DFT results

orthorhombic CdAlSbTe in No. 31 by an optimally tuned hybrid (PBE-based) → short-range HFX fraction α$_{SR}$ (tuned) 31.2 %, Wannier function spread (tuning orbital) 4.20 Å²